- intermetallic Sc<sub>4</sub>RhAu<sub>2</sub>Zn (space group R-3m, No. 166): DFT-r2SCAN plasma frequency 4.50 eV, rms band velocity at the Fermi level 4.85 ×10⁵ m/s, ρλ 12.3 ×10⁻¹⁶ Ω m², min. plasma freq. 3.90 eV, ω<sub>p</sub>,max 4.77 eV, resistivity scaling figure of merit ρλ for the best axis 11.1 ×10⁻¹⁶ Ω m²
- ordered Mg<sub>0.5</sub>Zn<sub>1.5</sub>Cu (space group Cmcm, No. 63): DFT-r2SCAN plasma frequency 6.73 eV, rms band velocity at the Fermi level 9.76 ×10⁵ m/s, ρλ 11.3 ×10⁻¹⁶ Ω m², min. plasma freq. 5.73 eV, ω<sub>p</sub>,max 7.60 eV, resistivity scaling figure of merit ρλ for the best axis 9.29 ×10⁻¹⁶ Ω m²
- intermetallic WCrPt<sub>6</sub> (space group P4/mmm, No. 123): DFT-r2SCAN plasma frequency 3.47 eV, rms band velocity at the Fermi level 3.34 ×10⁵ m/s, ρλ 15.4 ×10⁻¹⁶ Ω m², min. plasma freq. 2.53 eV, ω<sub>p</sub>,max 3.86 eV, resistivity scaling figure of merit ρλ for the best axis 12.7 ×10⁻¹⁶ Ω m²
- intermetallic ScWMo<sub>2</sub> (space group Imm2, No. 44): DFT-r2SCAN plasma frequency 5.10 eV, rms band velocity at the Fermi level 4.55 ×10⁵ m/s, ρλ 9.51 ×10⁻¹⁶ Ω m², min. plasma freq. 4.18 eV, ω<sub>p</sub>,max 5.94 eV, resistivity scaling figure of merit ρλ for the best axis 7.26 ×10⁻¹⁶ Ω m²
- Zr4Co2In3Sn2 (space group P2/m): DFT-r2SCAN plasma frequency 2.49 eV, rms band velocity at the Fermi level 3.26 ×10⁵ m/s, ρλ 27.6 ×10⁻¹⁶ Ω m², min. plasma freq. 2.00 eV, ω<sub>p</sub>,max 3.07 eV, resistivity scaling figure of merit ρλ for the best axis 18.1 ×10⁻¹⁶ Ω m²
- ScCu8Au3 (space group P3m1): DFT-r2SCAN plasma frequency 4.27 eV, rms band velocity at the Fermi level 5.36 ×10⁵ m/s, ρλ 16.2 ×10⁻¹⁶ Ω m², min. plasma freq. 4.02 eV, ω<sub>p</sub>,max 4.73 eV, resistivity scaling figure of merit ρλ for the best axis 14.5 ×10⁻¹⁶ Ω m²
- intermetallic LaSc<sub>2</sub>Mg (space group Immm, No. 71): DFT-r2SCAN plasma frequency 2.29 eV, rms band velocity at the Fermi level 2.57 ×10⁵ m/s, ρλ 25.6 ×10⁻¹⁶ Ω m², min. plasma freq. 1.18 eV, ω<sub>p</sub>,max 2.92 eV, resistivity scaling figure of merit ρλ for the best axis 16.1 ×10⁻¹⁶ Ω m²
- Mn5Ru (space group C2/m): DFT-r2SCAN plasma frequency 3.32 eV, rms band velocity at the Fermi level 3.10 ×10⁵ m/s, ρλ 14.6 ×10⁻¹⁶ Ω m², min. plasma freq. 2.74 eV, ω<sub>p</sub>,max 3.90 eV, resistivity scaling figure of merit ρλ for the best axis 11.0 ×10⁻¹⁶ Ω m²